Calculated properties

- HfNb2Te6 [C2/m], two-dimensional (2D) nanosheet, 1 layer: DFT-LDA (remark: doubtful: it includes the strain energy of another functional's geometry) formation energy per atom -0.46 eV per atom